When tetragonal IrMgY2 in P4/mmm, no. 123 is calculated with r2SCAN, the average net Bader charge per Y atom is 1.47 e, the average net Bader charge per Mg atom is -0.45 e and the average net Bader charge per Ir atom is -2.49 e.
When orthorhombic CdKSe3Y in Cmcm, no. 63 is calculated with r2SCAN+rVV10, the average net Bader charge per K atom is 0.83 e, the average net Bader charge per Y atom is 1.97 e, the average net Bader charge per Cd atom is 0.63 e and the average net Bader charge per Se atom is -1.14 e.
When tetragonal Fe13HgPr6 in I4/mcm, no. 140 is calculated with r2SCAN, the average net Bader charge per Pr atom is 1.04 e, the average net Bader charge per Fe atom is -0.32 e and the average net Bader charge per Hg atom is -1.99 e.
When Mg14FeZn in P-6m2 is calculated with r2SCAN, the average net Bader charge per Mg atom is 0.60 e, the average net Bader charge per Fe atom is -4.22 e and the average net Bader charge per Zn atom is -2.65 e.
When tetragonal MoTi4 in I4/m, no. 87 is calculated with r2SCAN, the average net Bader charge per Ti atom is 0.51 e and the average net Bader charge per Mo atom is -2.03 e.
When hexagonal Ga3Ti4 in P63/m, no. 176 is calculated with r2SCAN, the average net Bader charge per Ti atom is 0.80 e and the average net Bader charge per Ga atom is -1.07 e.
We ran r2SCAN on orthorhombic Al5LaMg7 in Imm2, no. 44 and found that its average net Bader charge per La atom is 1.13 e and its average net Bader charge per Al atom is -1.85 e.
We ran r2SCAN+rVV10 on monoclinic CaSe3Si in P21/c, no. 14 and found that its average net Bader charge per Ca atom is 1.53 e, its average net Bader charge per Si atom is 2.19 e and its average net Bader charge per Se atom is -1.24 e.
We ran r2SCAN+rVV10 on orthorhombic CoCrCs2S4 in Fddd, no. 70 and found that its average net Bader charge per Cs atom is 0.82 e, its average net Bader charge per Co atom is 0.79 e, its average net Bader charge per Cr atom is 1.29 e and its average net Bader charge per S atom is -0.93 e.
When tetragonal Cu3La2PdSb4 in P-4m2, no. 115 is calculated with r2SCAN, the average net Bader charge per La atom is 1.58 e, the average net Bader charge per Pd atom is -0.69 e, the average net Bader charge per Cu atom is -0.16 e and the average net Bader charge per Sb atom is -0.50 e.
When monoclinic Ca2Ni3Zn2 in C2/m, no. 12 is calculated with r2SCAN, the average net Bader charge per Ca atom is 1.30 e, the average net Bader charge per Ni atom is -0.68 e and the average net Bader charge per Zn atom is -0.28 e.
When monoclinic B2IrPt2 in C2/m, no. 12 is calculated with r2SCAN, the average net Bader charge per Ir atom is -0.26 e, the average net Bader charge per Pt atom is -0.32 e and the average net Bader charge per B atom is 0.45 e.
When β-cobalt pyroarsenate is calculated with r2SCAN+U, the average net Bader charge per Co atom is 1.49 e, the average net Bader charge per As atom is 2.90 e and the average net Bader charge per O atom is -1.25 e.
When tetragonal F4Fr2Pd in P4/mmm, no. 123 is calculated with r2SCAN, the average net Bader charge per Fr atom is 0.94 e, the average net Bader charge per Pd atom is 1.03 e and the average net Bader charge per F atom is -0.72 e.
When tetragonal BeIn2S4 in I-42m, no. 121 is calculated with r2SCAN, the average net Bader charge per Be atom is 1.68 e, the average net Bader charge per In atom is 1.36 e and the average net Bader charge per S atom is -1.10 e.
When Sn3Sb in C222 is calculated with r2SCAN+rVV10, the average net Bader charge per Sn atom is 0.07 e and the average net Bader charge per Sb atom is -0.22 e.